Crystal & Symmetry & Method & Result \\
\hline
Bi2NbVO8 & I-4m2 & LDA+U & volume of the conventional unit cell (24 atoms) 356.4 Å³ \\
TiSi11N16 & #81 & r2SCAN & unit cell volume (Z = 1) 274.1 Å³ \\
face-centered cubic Ta & - & revPBE & volume of the conventional unit cell 76.02 Å³; number of atoms in the cell 4 \\
ScW2 & #227 & PBEsol & volume of the unit cell (24 atoms) 432.7 Å³ \\
Ra2TeF2 & #139 & sX-LDA & cell volume V (Z = 2) 272.5 Å³; volume per atom 27.25 Å³ \\
FrFeF6 & #148 & SCAN+rVV10 & unit-cell volume (hexagonal axes) 387.8 Å³; number of atoms in the cell 24 \\
Y2PtZn & #123 & SevenNet-l3i5 (machine-learned potential) & unit-cell volume (Z = 1) 89.58 Å³ \\
Eu2CoC4 & #72 & PBE+U & volume of the unit cell (Z = 4) 433.4 Å³ \\